Calculations on Ag6TeS2 in C2/m with r2SCAN+rVV10 yield an energy above hull of 125 meV/atom, a cohesive energy of 3.05 eV/atom, a states at Fermi level of 0.014 per eV per atom, an unenhanced Sommerfeld coefficient of 0.27 mJ/(mol K²), a density of 6.40 g/cm³ and a formation energy with spin-orbit coupling of 0.030 eV/atom. With DFT-r2SCAN, we obtain for Sr2Pd5Ge3 in Ibam an energy above hull of 25 meV/atom, a cohesive energy of 4.26 eV/atom, a states at Fermi level of 0.46 per eV per atom, an unenhanced Sommerfeld coefficient of 10.9 mJ/(mol K²) and a density of 7.70 g/cm³. Calculations on SrAg₆Au₆ in Immm with DFT-r2SCAN yield an energy above hull of 31 meV/atom, a cohesive energy of 3.26 eV/atom, a states at Fermi level of 0.27 per eV per atom, an unenhanced Sommerfeld coefficient of 8.2 mJ/(mol K²), a density of 12.62 g/cm³ and a formation energy with spin-orbit coupling of -0.222 eV/atom. Calculations on Cs₃AgPd₂F₉ in P3̄m1 with DFT-r2SCAN yield an energy above hull of 15 meV/atom, a cohesive energy of 3.53 eV/atom, a states at Fermi level of 0.22 per eV per atom, an unenhanced Sommerfeld coefficient of 7.8 mJ/(mol K²) and a density of 5.82 g/cm³. With DFT-r2SCAN, we obtain for Mg₂Pd₂Ga in Immm an energy above hull of 29 meV/atom, a cohesive energy of 3.51 eV/atom, a states at Fermi level of 0.35 per eV per atom, an unenhanced Sommerfeld coefficient of 4.10 mJ/(mol K²) and a density of 6.35 g/cm³. With r2SCAN+rVV10, we obtain for CsInH in R3̄m an energy above hull of 0.0 meV/atom, a cohesive energy of 2.21 eV/atom, a states at Fermi level of 0.02 per eV per atom, an unenhanced Sommerfeld coefficient of 0.15 mJ/(mol K²) and a density of 4.53 g/cm³. Calculations on Y₄RhSb in C2/c with DFT-r2SCAN yield an energy above hull of 95 meV/atom, a cohesive energy of 4.82 eV/atom, a states at Fermi level of 0.48 per eV per atom, an unenhanced Sommerfeld coefficient of 6.84 mJ/(mol K²), a density of 5.79 g/cm³ and a formation energy with spin-orbit coupling of -0.744 eV/atom. Calculations on Y₃Zn₂Ga₇ in Cmmm with DFT-r2SCAN yield an energy above hull of 63 meV/atom, a cohesive energy of 3.48 eV/atom, a states at Fermi level of 0.37 per eV per atom, an unenhanced Sommerfeld coefficient of 10.6 mJ/(mol K²) and a density of 6.40 g/cm³. With DFT-r2SCAN, we obtain for CrHfN₂ in R3̄m an energy above hull of 65 meV/atom, a cohesive energy of 6.18 eV/atom, a states at Fermi level of 0.22 per eV per atom, an unenhanced Sommerfeld coefficient of 2.04 mJ/(mol K²), a density of 10.52 g/cm³ and a formation energy with spin-orbit coupling of -1.324 eV/atom. With DFT-r2SCAN, we obtain for YZrCu₄ in P4/mmm an energy above hull of 87 meV/atom, a cohesive energy of 4.36 eV/atom, a states at Fermi level of 0.32 per eV per atom, an unenhanced Sommerfeld coefficient of 4.56 mJ/(mol K²) and a density of 7.38 g/cm³. With DFT-r2SCAN, we obtain for Ca₂Mg₂Cu in Cmc2₁ an energy above hull of 67 meV/atom, a cohesive energy of 2.35 eV/atom, a states at Fermi level of 0.54 per eV per atom, an unenhanced Sommerfeld coefficient of 6.40 mJ/(mol K²) and a density of 2.45 g/cm³. With r2SCAN+rVV10, we obtain for La₆SbP₂S₃ in C2/m an energy above hull of 37 meV/atom, a cohesive energy of 5.81 eV/atom, a states at Fermi level of 0.37 per eV per atom, an unenhanced Sommerfeld coefficient of 10.4 mJ/(mol K²), a density of 5.58 g/cm³ and a formation energy with spin-orbit coupling of -2.099 eV/atom. With DFT-r2SCAN, we obtain for Ti₃Ni₄Ga₂ in P3̄m1 an energy above hull of 35 meV/atom, a cohesive energy of 4.76 eV/atom, a states at Fermi level of 0.71 per eV per atom, an unenhanced Sommerfeld coefficient of 15.03 mJ/(mol K²) and a density of 7.44 g/cm³. Calculations on BaAu₉Bi₂ in R3̄m with DFT-r2SCAN yield an energy above hull of 11 meV/atom, a cohesive energy of 3.36 eV/atom, a states at Fermi level of 0.34 per eV per atom, an unenhanced Sommerfeld coefficient of 9.5 mJ/(mol K²), a density of 14.74 g/cm³ and a formation energy with spin-orbit coupling of -0.223 eV/atom. Calculations on Ca2CuSi in R3m with r2SCAN+rVV10 yield an energy above hull of 50 meV/atom, a cohesive energy of 3.72 eV/atom, a states at Fermi level of 0.73 per eV per atom, an unenhanced Sommerfeld coefficient of 6.88 mJ/(mol K²) and a density of 2.65 g/cm³. With DFT-r2SCAN, we obtain for SrIn3Ga in I4mm an energy above hull of 8 meV/atom, a cohesive energy of 2.78 eV/atom, a states at Fermi level of 0.19 per eV per atom, an unenhanced Sommerfeld coefficient of 2.25 mJ/(mol K²) and a density of 6.19 g/cm³.